DFT results

Q: What does r2SCAN+rVV10 give for Fm-3m SrF2(111) on P63/mmc Co(0001) (remark: an idealized interface; this method failed its lab check)?
A: The inverse interfacial capacitance density at fixed ionic positions is 0.1 m²/F and the clamped-ion equivalent oxide thickness change ΔEOT is 0.0 Å.